[r²SCAN] MgZrGa₂ (P4/mmm): plasma frequency = 5.51 eV, r.m.s. Fermi speed = 8.85 ×10⁵ m/s, ρ·λ = 15.2 ×10⁻¹⁶ Ω m², ħω_p,min = 5.31 eV, largest principal plasma frequency = 5.89 eV, best-axis ρλ = 14.2 ×10⁻¹⁶ Ω m²
[r²SCAN] Hf₂Ni₃PdAl₂ (P4̄m2): plasma frequency = 4.48 eV, r.m.s. Fermi speed = 4.09 ×10⁵ m/s, ρ·λ = 10.6 ×10⁻¹⁶ Ω m², ħω_p,min = 4.47 eV, largest principal plasma frequency = 4.49 eV, best-axis ρλ = 10.5 ×10⁻¹⁶ Ω m²
[r²SCAN] YTiB₄ (P6/mmm): plasma frequency = 5.30 eV, r.m.s. Fermi speed = 6.69 ×10⁵ m/s, ρ·λ = 12.0 ×10⁻¹⁶ Ω m², ħω_p,min = 4.72 eV, largest principal plasma frequency = 5.56 eV, best-axis ρλ = 11.0 ×10⁻¹⁶ Ω m²
[r2SCAN+U] Cu₆TaO₈ (F222): plasma frequency = 0.35 eV, r.m.s. Fermi speed = 1.26 ×10⁵ m/s, ρ·λ = 526 ×10⁻¹⁶ Ω m², ħω_p,min = 0.27 eV, largest principal plasma frequency = 0.40 eV, best-axis ρλ = 405 ×10⁻¹⁶ Ω m²
[r²SCAN] La6In5Sb (Immm): plasma frequency = 3.02 eV, r.m.s. Fermi speed = 3.93 ×10⁵ m/s, ρ·λ = 23.2 ×10⁻¹⁶ Ω m², ħω_p,min = 2.80 eV, largest principal plasma frequency = 3.17 eV, best-axis ρλ = 22.8 ×10⁻¹⁶ Ω m²
[r²SCAN] Mn₄FeRh₅ (P4/mmm): plasma frequency = 4.69 eV, r.m.s. Fermi speed = 4.35 ×10⁵ m/s, ρ·λ = 12.0 ×10⁻¹⁶ Ω m², ħω_p,min = 4.35 eV, largest principal plasma frequency = 4.85 eV, best-axis ρλ = 10.7 ×10⁻¹⁶ Ω m²
[r²SCAN] Ni₂RuRh (I4̄m2): plasma frequency = 5.65 eV, r.m.s. Fermi speed = 3.92 ×10⁵ m/s, ρ·λ = 6.44 ×10⁻¹⁶ Ω m², ħω_p,min = 3.34 eV, largest principal plasma frequency = 6.51 eV, best-axis ρλ = 5.05 ×10⁻¹⁶ Ω m²
[r²SCAN] ScNiBN (P4/nmm): plasma frequency = 4.56 eV, r.m.s. Fermi speed = 4.70 ×10⁵ m/s, ρ·λ = 11.7 ×10⁻¹⁶ Ω m², ħω_p,min = 4.32 eV, largest principal plasma frequency = 5.01 eV, best-axis ρλ = 11.1 ×10⁻¹⁶ Ω m²